Crystal & Symmetry & System & Functional & Remark & Electron effective mass m* [m_e] & expt. \\
\hline
monoclinic C$_{13}$H$_{13}$N$_3$OS & P2$_1$ & - & r²SCAN+rVV10 & - & 17.00 & - \\
tetragonal La$_2$N$_5$PTh & I4/mcm & - & r²SCAN & - & 1.30 & - \\
Cs2HfBr4ClI & I4mm & - & PBEsol & doubtful & 1.39 & - \\
monoclinic Rb$_2$HAsO$_4$·2H$_2$O & P2$_1$/c & - & r²SCAN & - & 0.52 & - \\
monoclinic BaFe$_4$InO$_7$ & P2$_1$ & - & r²SCAN+U & - & 0.40 & - \\
tetragonal BGa$_3$P$_4$ & I-42m & at 3 GPa & PBEsol & - & 0.31 & - \\
AlGaS2Te & Imm2 & 1 + 1 superlattice & r²SCAN & - & 0.40 & - \\
tetragonal NbF$_5$ (niobium(V) fluoride) & P4/n & - & HSE06+D3 & - & 3.32 & - \\
orthorhombic CdNaP & Pnma & - & r²SCAN & - & 0.08 & - \\
Cs2GeI2Br2 & I4/mmm & - & r²SCAN+rVV10 & - & 0.18 & - \\
tetragonal Cl$_4$Cs$_2$CuI$_2$ & I4/mmm & - & r²SCAN+rVV10 & - & 1.00 & - \\
monoclinic Ag$_2$FeNpO$_6$ & C2/m & - & r²SCAN+U & - & 16.00 & - \\
monoclinic C$_8$H$_4$Cu$_3$N$_7$ & C2/c & - & r²SCAN+rVV10 & - & 22.00 & - \\
hexagonal CrGe$_2$ & P6$_2$22 & - & TASK & doubtful & 1.18 & - \\
monoclinic Ti(CO$_3$)$_2$ (titanium(IV) carbonate) & P2$_1$/c & - & r²SCAN & - & 1.00 & - \\
triclinic C$_8$H$_2$O$_3$Br$_2$ & P-1 & - & r²SCAN+rVV10 & - & 5.80 & - \\
trigonal CdF$_6$KTl & P312 & - & r²SCAN & - & 0.79 & - \\
orthorhombic WO$_3$ (tungstic oxide) & P2$_1$2$_1$2$_1$ & - & r²SCAN & - & 0.71 & WO3 (P21/c): electron mass 0.9 m_e (298 K, approximate value) \\
monoclinic PS$_2$ & C2 & - & r²SCAN+rVV10 & - & 0.84 & - \\
monoclinic CuGa$_5$Te$_8$ & C2 & - & r²SCAN+rVV10 & - & 0.21 & - \\
orthorhombic SSeTi & I2$_1$2$_1$2$_1$ & -1% uniaxial strain along [010] & PBEsol & - & 1.29 & - \\
monoclinic Ca$_2$Na$_3$O$_6$Rh & C2/m & - & r²SCAN & - & 13.00 & - \\
tetragonal Ge$_3$O$_8$Sn$_5$ & P4mm & - & rev-vdW-DF2 & - & 0.28 & - \\
monoclinic Ag$_2$BaF$_8$Ti & P2/m & - & r²SCAN & - & 9.50 & - \\